zinc-blende AlP (space group F-43m); GGA-PBEsol; unit cell volume (8 atoms) 164.2 Å³; volume per atom 20.52 Å³
beta-NaFeO2-type ZnGeN<sub>2</sub>; OFR2; volume of the unit cell (16 atoms) 181.3 Å³
Zr2TiSe4Te2 (space group C2/m); HSE06+D3(BJ); cell volume (18 atoms) 436.5 Å³
BeMg<sub>3</sub>SeTe<sub>3</sub> (space group Cm, monoclinic); r²SCAN; cell volume 462.8 Å³; number of formula units Z 2
Pd(BF<sub>4</sub>)F (space group P4/n, tetragonal); r²SCAN; volume of the unit cell 175.0 Å³; number of atoms in the cell 14; volume per atom 12.50 Å³
ZnGaAlSiAs<sub>4</sub> (space group I-4, tetragonal); HSEsol; unit cell volume (16 atoms) 347.7 Å³; volume per atom 21.73 Å³
V<sub>5</sub>Ga<sub>2</sub>C<sub>3</sub> (space group R-3m, rhombohedral); LDA; volume of the unit cell (hexagonal axes, Z = 3) 321.9 Å³
SnGe<sub>4</sub>Se<sub>6</sub> (space group C2/m, monoclinic); GAM; unit cell volume (Z = 2) 659.4 Å³